DFT results

Cs2AcPuS4 (P2/m) by r2SCAN+rVV10 → magnetisation 0.22 T
Sc4PAsBi2 (P2/m), -2% biaxial strain parallel to (010) by GGA-PBEsol → volume 21.8 Å³/atom
Ta3W2Mo (110) surface (P4/mmm), 9.1 Å thick layer by GGA-PBEsol → surface energy 3.07 J/m2
interface between CoAl(110) and KBr(110) by r2SCAN+rVV10 with HSE06 band edges → electron barrier 2.29 eV
Sr2VO4F (P21/c) by r2SCAN+rVV10 → formation energy -3.38 eV/atom
MgAl2Si2 (01-11) surface (P-3m1) by r²SCAN → surface energy 0.71 J/m2
SrNiCoF6 (P-31c), at 300 K by r2SCAN+U → lattice thermal conductivity within one 100 nm grain (a) 3.1 W/(m K), lattice thermal conductivity within one 100 nm grain (b) 3.1 W/(m K), lattice thermal conductivity within one 100 nm grain (c) 2.6 W/(m K)
Fm-3m PbS(111) on Pnma Cd2GeAs4(100) by r2SCAN+rVV10 → work of separation 0.44 J/m², shortest distance across 3.03 Å, interface dipole -0.85 eV
LiBiS2 (R-3m) by GGA-PBEsol → lowest optical phonon at the zone centre (negative if imaginary) -94.67 cm⁻¹, mean electronic relative permittivity 7.340, long-wavelength refractive index (mean over directions) 2.709, birefringence (extraordinary less ordinary index) -0.950
C10H20I8S4 (P-1) by r2SCAN+rVV10 → distance to the next valence band 0.12 eV
Mg7Ga5Sn (Imm2) by r²SCAN → states at the Fermi level per eV per atom of its element (Ga 4s) 0.12, states at the Fermi level per eV per atom of its element (Ga 4p) 0.42, states at the Fermi level per eV per atom of its element (Sn 5s) 0.077, states at the Fermi level per eV per atom of its element (Sn 5p) 0.56
KGaSb4 (001) surface (Pnma) by r2SCAN+rVV10 → surface energy 0.54 J/m2
Ac2CuFeO6 (R-3) by r2SCAN+U → largest atomic moment 3.73 μB, magnetisation 0.28 T, lead of parallel spins over the best other order 129 meV per magnetic atom
KAg2RhF6 (R-3) by r2SCAN shifted to the HSE06 gap → onset of direct absorption at 1 per μm 4.32 eV, calculated onset above band gap 0.53 eV, onset of direct absorption at 10 per μm 5.32 eV, direct absorption at 589 nm 0.00 per μm, efficiency of an ideal solar cell 0.5 μm thick by direct absorption 0.0 %
R-3m MgAl2Se4(0001) on Fm-3m CaF2(111) by r2SCAN+rVV10 with HSE06 band edges → valence offset (film less substrate) 4.00 eV, conduction offset (film less substrate) -3.53 eV
Ba2YFeO6 (Fm-3m) by r2SCAN+U → vibrational free energy (50 K) 55 meV/atom, vibrational free energy (100 K) 53 meV/atom, vibrational free energy (200 K) 42 meV/atom, vibrational free energy (298 K) 22 meV/atom, vibrational free energy (600 K) -76 meV/atom, vibrational free energy (1000 K) -264 meV/atom
amorphous Si41Ca30Al29 oxynitride with 29% N by r2SCAN with HSE06's shift (remark: a learned potential made the glass) → calculated Tauc gap 5.041 eV, refractive index at 633 nm 1.750
Rb3AgTe2 (R-3c) by r2SCAN+rVV10 → electrons per atom (filled shells, Te 5p) 5.2, band centre from the valence band top (filled shells, Te 5p) -0.59 eV
AgIn2Te3I (010) surface (Cm), 4.4 Å thick layer by AM05 → calculated smallest direct gap 1.322 eV
Sc6SbSe2S3 (C2/m) by r²SCAN → electrons per atom (filled shells, Sc 3d) 2.0, band centre from the Fermi level (filled shells, Sc 3d) -3.23 eV, electrons per atom (filled shells, Sb 5s) 1.6, band centre from the Fermi level (filled shells, Sb 5s) -10.08 eV, electrons per atom (filled shells, Sb 5p) 4.0, band centre from the Fermi level (filled shells, Sb 5p) -2.96 eV
YZrTi (Pmmn) by r²SCAN → resistivity times mean free path along worst axis 126 ×10⁻¹⁶ Ω m²
ZnMn2TiO6 (R3), +0.75% biaxial strain parallel to (0001) by HSE → lattice constant a 5.065 Å, lattice constant c 13.99 Å, density 5.117 g/cm³, mean distance to the nearest neighbour 1.920 Å, shortest distance from Mn to its first shell of neighbours 1.885 Å, longest distance from Mn to its first shell of neighbours 2.277 Å
VRe2Se4 (P1) by r²SCAN → states at Fermi level with spin-orbit coupling 0.06 per eV per atom
PtSr gate on amorphous ZrO2 by r²SCAN (remark: a learned potential made the glass; this method failed a lab check: effective work function on HfO₂) → effective work function 3.58 eV